Simulation summary

hexagonal NaHg2O2I (space group P6222) was studied in hybrid DFT (HSE06), where its theoretical direct band gap equals 2.74 eV, its theoretical band gap with SOC equals 2.32 eV and its theoretical smallest same-k valence-to-conduction gap with SOC equals 2.63 eV. La2PtPdP2 (space group P-6m2) (+2% biaxial strain in the (0001) plane, other dimensions held) was studied in DFT (r2SCAN), where its lowest zone-centre optic mode frequency (negative when imaginary) equals 66.07 cm⁻¹. Within DD-RSH-CAM, a Mg dopant on a Sc site in monoclinic wolframite scandium niobate (remark: further charges may be stable) is found to have an emission linewidth at 300 K for electron capture by the 0 charge state of 0.81 eV. gamma-Fe2WO6 was studied in r2SCAN+U, where its absolute value of the spin moment μS at the Fe site (SOC included) equals 3.94 μB. Within r2SCAN + spin-orbit coupling, YGaTe3 (space group Ama2) (remark: The undoped crystal's own electrons and holes change the coefficient by 10 μV/K or more up to 10¹⁸ per cm³ at 600 K and up to 10¹⁹ at 900 K, and the second set's often at heavier doping and lower temperature too. Those values hang on the gap, and on giving electrons and holes the same relaxation time. r2SCAN usually makes a gap too narrow. HSE06 gives these bands a gap of 0.84 eV) is found to have an intrinsic a-axis conductivity normalised by the relaxation time τ at 300 K of 0.00012 ×10¹⁸ per Ω m s, an intrinsic a-axis conductivity normalised by the relaxation time τ at 600 K of 0.045 ×10¹⁸ per Ω m s, an intrinsic a-axis conductivity normalised by the relaxation time τ at 900 K of 0.40 ×10¹⁸ per Ω m s, a σb/τ (undoped, 300 K) of 2.7e-05 ×10¹⁸ per Ω m s, a σb/τ (undoped, 600 K) of 0.0085 ×10¹⁸ per Ω m s and a σb/τ (undoped, 900 K) of 0.066 ×10¹⁸ per Ω m s. Measurements on Tl2Cu(SeO4)2·6H2O (P21/c) find a density of 3.94 g/cm³ (monoclinic, single crystal). monoclinic Tl2Cu(SeO4)2·6H2O (space group P21/c) was studied in DFT (r2SCAN), where its E_hull equals 0.0 meV per atom, its cohesive energy (E_coh) equals 3.57 eV atom⁻¹, its theoretical density equals 4.04 g/cm³ and its SOC-corrected formation energy equals -0.946 eV atom⁻¹. a Ni3Sc/a-Al2O3 gate stack was studied in r2SCAN with HSE06 band edges (remark: a learned potential made the glass; doubtful), where its p-type Schottky barrier equals 4.501 eV. C2HCl5 (space group Pnma) (+2.4% uniaxial strain along [001]) was studied in HSE06+D3(BJ), where its electron effective mass equals 1.81 m_e. Within DFT (r2SCAN), trigonal barium calcium silver phosphide (BaCaAg2P2) (space group P-3m1) is found to have a ΔE(VB1–VB2) of 0.00 eV. rhombohedral Zn(NO3)2 (zinc nitrate) (space group R3) was studied in hybrid DFT (HSE06), where its theoretical band gap Eg equals 3.52 eV. monoclinic indium niobium oxide (InNb2O6) (space group C2/m) was studied in r2SCAN+DMFT at 600 K, where its share of the density of states projected onto magnetic ions at the poorer gap edge in dynamical mean-field theory (0 if there is no gap or a wide band sets it) equals 0.00 %. cubic intermetallic Co12Pt17 (space group I-43m) was studied in DFT (r2SCAN), where its average atomic basin volume of cobalt from Bader analysis equals 9.9 Å^3 and its average atomic basin volume of platinum from Bader analysis equals 16.4 Å^3.